At the HSE06 level, a La self-interstitial (La_i) in scheelite LaNbO4 shows a (3+/2+) level relative to the valence band maximum of 3.47 eV and a (3+/2+) level's depth below the conduction band minimum of 2.31 eV. At the r²SCAN level, C1 Nb3 Si1 in Cmcm shows a one-dimensional rms displacement of Nb atoms at 0 K of 0.032 angstrom, a one-dimensional rms displacement of Si atoms at 0 K of 0.044 angstrom and a one-dimensional rms displacement of C atoms at 0 K of 0.052 angstrom.